Calculated properties

With r2SCAN meta-GGA, we obtain for SnTi5 (#63) an energy of formation of -0.20 eV/atom.